Simulation summary

At the r²SCAN with HSE06's shift level, a-Ge28As37Se35 (remark: a learned potential made the glass) shows an index of refraction at 1550 nm of 3.390. According to r²SCAN with HSE06's shift, a-As46Te5Se29S20 (remark: a learned potential made the glass) has an index of refraction at 1550 nm of 2.895. At the r²SCAN with HSE06's shift level, a-Ge21As22Se51S6 (remark: a learned potential made the glass) shows an index of refraction at 1550 nm of 2.703. At the r²SCAN with HSE06's shift level, a-Ge23Sb21Se26S30 (remark: a learned potential made the glass) shows an index of refraction at 1550 nm of 2.894.